Simulation summary

| crystal | space group | theory | remark | result |
|---|---|---|---|---|
| W4Sn2Te7SSe4 | P1 | MACE-MPA-0 (machine-learned potential) | doubtful: it includes the strain energy of another functional's geometry | alloy formation enthalpy from the Cm parent compounds W2SnS4Se2 and W2SnTe4Se2 20.01 meV atom⁻¹ |
| Bi2Sb2Te3S3 | Pm | sX-LDA | - | calculated VBM–CBM gap 0.34 eV |
| Hf2Zr2CN3 | Pmmm | DFT (r2SCAN) | - | calculated VBM–CBM gap 0.00 eV |
| BN on PbFI | - | r2SCAN+rVV10 with HSE06 band edges | - | conduction band offset (BN relative to PbFI) 3.10 eV |